First-principles data

Within DFT (r2SCAN), monoclinic Na<sub>3</sub>MgNi<sub>4</sub>O<sub>8</sub> in C2/m (remark: the magnetic order is undecided) is found to have a total magnetization of 5.00 μB per formula unit.